Computed values

compound  symmetry  functional  result
Cs4Mg3Cl10  I4/mmm  r2SCAN+rVV10  electron density-of-states effective mass 0.49 m_e; effective density of states for electrons at T = 300 K 8.5e+18 cm⁻³; CB1–CB2 separation 0.35 eV; hole effective mass m_p* 3.3 m_e; hole DOS mass m_dh 4.6 m_e; effective DOS N_v (T = 300 K) 2.5e+20 cm⁻³
MgTiRhAl  F-43m  DFT-r2SCAN  electron density-of-states effective mass 3.0 m_e; effective density of states for electrons at T = 300 K 1.3e+20 cm⁻³; CB1–CB2 separation 0.25 eV; hole effective mass m_p* 1.3 m_e; hole DOS mass m_dh 7.2 m_e; effective DOS N_v (T = 300 K) 4.9e+20 cm⁻³
CaRu(PO4)2  C2/m  DFT-r2SCAN  electron density-of-states effective mass 14 m_e; effective density of states for electrons at T = 300 K 1.4e+21 cm⁻³; energy separation to the next conduction band of the same spin 0.04 eV; hole effective mass m_p* 9.0 m_e; hole DOS mass m_dh 8.0 m_e; effective DOS N_v (T = 300 K) 5.7e+20 cm⁻³
monoclinic O8 P2 Pb1 Zr1  C2/m  DFT-r2SCAN  electron density-of-states effective mass 3.4 m_e; effective density of states for electrons at T = 300 K 1.6e+20 cm⁻³; CB1–CB2 separation 0.29 eV; hole effective mass m_p* 2.9 m_e; hole DOS mass m_dh 5.2 m_e; effective DOS N_v (T = 300 K) 3e+20 cm⁻³